Calculations on LaCoH₆ [No. 166] with LDA yield a unit cell volume (hexagonal axes) of 188.2 Å³, a number of formula units Z of 3 and a volume per atom of 7.843 Å³.